Simulation summary

## Ca4Ag5Au2 (space group P2/m)
DFT (r2SCAN) results
density of states at the Fermi level with spin-orbit coupling: 0.35 per eV per atom

## Ta3Al3Bi4 (space group P3m1)
r2SCAN+rVV10 results
volume per atom: 23.3 Å^3/atom

## Cu(NH3)2Br (space group C2/c)
hybrid DFT (HSE06) results
high-frequency dielectric constant: 3.05
refractive index (RI): 1.75
n_max − n_min: 0.171
below-bandgap Fresnel reflectance: 0.074
electronic polarisability: 10.5 Å³ per formula unit

## Na2Mn2TiSe6 (space group C2/m)
DFT (r2SCAN) results
ΔE_hull: 4 meV/atom
energy of cohesion: 3.68 eV atom⁻¹
ρ: 4.43 g/cc

## AgCuHgSnTe4(001) (space group I-4), terminated by 2 Te, with AgCu beneath
r2SCAN+rVV10 results
WF: 5.26 eV

## monoclinic As2Te3(100)/cubic SrTiO3(100) interface
r2SCAN+rVV10 results
work of interfacial separation: 0.29 J/m^2
shortest nearest-neighbour distance across the interface: 2.98 Å
potential step due to the interface dipole: -0.49 eV

## Rb3AlCl6 (space group P2_1/c)
r2SCAN+rVV10 results
per-atom electron population of the occupied Rb(4p) states: 6.0
occupied Rb 4p band center relative to the valence band maximum: -8.56 eV
per-atom electron population of the occupied Al(3p) states: 1.5
per-atom electron population of the occupied Cl(3p) states: 5.6
occupied Cl 3p band center relative to the valence band maximum: -1.14 eV

## rhombohedral Ni3Se2(10-11) on top of cubic SnF3(100)
r2SCAN+rVV10 with HSE06 band edges results
remark: this method failed a lab check: a barrier's change between two metals on one substrate
φBn: 1.06 eV
φBp: 2.91 eV

## InAlSnO4 (space group Pnma)
r2SCAN+rVV10 results
net spin moment: 0.00 μB per atom

## Ga7As3Sb4 (space group R3)
HSEsol results
computed minimum vertical band gap: 0.823 eV

## SrNi4As2 (space group R-3m)
DFT (r2SCAN) results
ħω_p: 3.79 eV
√⟨v_F²⟩: 3.86 ×10⁵ m/s
resistivity–mean free path product (ρλ): 14.3 ×10⁻¹⁶ Ω m²
minimum plasma frequency: 1.13 eV
ħω_p (max): 4.58 eV
resistivity scaling figure of merit ρλ for the best axis: 10.1 ×10⁻¹⁶ Ω m²

## Hg6SeTe5 (space group Pm), neutral Te vacancy (site 2 of 5), 24-atom host supercell
DFT (PBEsol) results
mean radial displacement of the defect's first coordination shell (positive outward): -0.090 Å
maximum change in position of a host atom: 1.428 Å

## Zr6RuSn2 (space group P-62m)
DFT (r2SCAN) results
electronic DOS at the Fermi energy: 1.13 per eV per atom

## Ba3Au (space group R-3m)
PET-OMAD-S (machine-learned potential) results
volume per atom: 50.2 Å^3/atom

## Y5Au4Ga (space group P4/mmm)
DFT (r2SCAN) results
11 component of the elastic stiffness tensor in Voigt notation: 130 GPa
12 component of the elastic stiffness tensor in Voigt notation: 65.9 GPa
13 component of the elastic stiffness tensor in Voigt notation: 68.7 GPa
33 component of the elastic stiffness tensor in Voigt notation: 129 GPa
44 component of the elastic stiffness tensor in Voigt notation: 38.1 GPa
66 component of the elastic stiffness tensor in Voigt notation: 38.9 GPa

## ZrNi15In4 (space group P4/mmm)
DFT (r2SCAN) results
magnetization: 0.15 T
spin polarization at the Fermi level: -69 %

## amorphous Zr29Y27Cu22Ti22
DFT (r2SCAN) results
remark: a learned potential made the glass; this method failed its lab check
total thermal conductivity (T = 600 K): 8.08 W m⁻¹ K⁻¹

## amorphous P14Se47Te39
r2SCAN+rVV10 results
remark: a learned potential made the glass; this method failed its lab check; its conductivities tend to be low
Allen-Feldman thermal conductivity at 100 K: 0.125 W m⁻¹ K⁻¹
Allen-Feldman thermal conductivity at 150 K: 0.129 W m⁻¹ K⁻¹
Allen-Feldman thermal conductivity at 200 K: 0.131 W m⁻¹ K⁻¹
Allen-Feldman thermal conductivity at 250 K: 0.132 W m⁻¹ K⁻¹
Allen-Feldman thermal conductivity at 400 K: 0.133 W m⁻¹ K⁻¹
Allen-Feldman thermal conductivity at 500 K: 0.133 W m⁻¹ K⁻¹

## FeIr5 (space group Cmmm)
DFT (r2SCAN) results
modulus of the Fe atomic spin moment with SO coupling: 3.18 μB

## K2NiF4-type Ba2ZrO4
DFT (r2SCAN) results
ρ: 6.02 g/cc
energy relative to competing phases: -9 meV/atom
energy of cohesion: 6.40 eV atom⁻¹

## wurtz-stannite AgCd2GaSe4
r2SCAN+rVV10 and r2SCAN results
electron Fröhlich parameter αe: 0.326
electron-polaron binding energy Eb: 8.2 meV
electron polaron effective mass: 0.10 m_0
h⁺ polaron binding energy: 22 meV
average longitudinal optical (LO) phonon energy: 25 meV

## CsB5O6(OH)4·2H2O (space group C2/c)
r2SCAN+rVV10 results
first-neighbor distance r(H–O): 0.98 Å
first-neighbor distance r(B–O): 1.35 Å
first-neighbor distance r(Cs–O): 3.06 Å

## K5OBr2Cl (space group Immm)
r2SCAN+rVV10 results
E(VB) − E(VB−1): 0.48 eV

## Sc6RhZn2 (space group Immm)
DFT (r2SCAN) results
abs. cross section per particle volume (small sphere in water, 400–700 nm): 21 μm²/μm³
abs. cross section per particle volume (small sphere in water, 700–1350 nm): 4.8 μm²/μm³

## melt-quenched amorphous Si0.48Y0.44Ta0.08O1.108N0.475
hybrid DFT (HSE06) results
remark: a learned potential made the glass
computed E_gap (incl. tail states): 4.212 eV

## CoAl6 (space group Cmcm)
r2SCAN+rVV10 results
intermediate-to-maximum principal plasma frequency ratio: 0.86
α_sol (flat surface): 30 %
visible light transmittance of a film 10 nm thick: 12 %
plasmonic quality factor −ε1/ε2 at 633 nm: 0.37
reflectivity at 633 nm: 71 %
ΔR between polarizations at 633 nm: 4 points

## Tb2O(SeO3)2 (space group P4_2/ncm), at T = 600 K
DFT (r2SCAN) results
third-order anharmonic force in classically sampled thermal configurations as a percent of the harmonic force: 20
four-phonon share of heat-carrying phonon scattering in per cent: 10
percentage of lattice thermal conductivity from wave-like tunnelling: 29

## Ca3Ag2Al7 (space group R-3m)
DFT (r2SCAN) results
Ca RMS displacement per axis at 0 K: 0.052 Å
Ag RMS displacement per axis at 0 K: 0.043 Å
Al RMS displacement per axis at 0 K: 0.056 Å

## chalcopyrite AgTlSe2, (100) biaxial strain, ε = -0.75%
DFT (r2SCAN) results
computed band-gap energy: 0.00 eV
experiment: unstrained AgTlSe2 (phase not stated): band gap 0.72 eV

## AgCuCdGeSe4 (space group I-4)
r2SCAN+rVV10 results
effective hole mass parallel to the ab plane: 0.68 m_0
hole mass parallel to the c-axis: 0.64 m_0

## Ag3NSeO3 (space group R3c), Ag vacancy, in equilibrium with the host's decomposition products
r2SCAN with HSE06 band edges results
defect formation energy E^f for a mid-gap Fermi level: -0.07 eV

## Zr4CuAl (space group P4/mcc)
DFT (r2SCAN) results
modulus of the copper nuclear quadrupole coupling e²Qq/h: 8.31 MHz
highest zero-field quadrupole resonance frequency of the Cu nuclei: 4.16 MHz
zz component of the Al electric-field-gradient tensor in its principal axis system: 1.00 ×10²¹ V/m²
EFG asymmetry (Al): 0.00
modulus of the aluminum nuclear quadrupole coupling e²Qq/h: 3.54 MHz
highest zero-field quadrupole resonance frequency of the Al nuclei: 1.06 MHz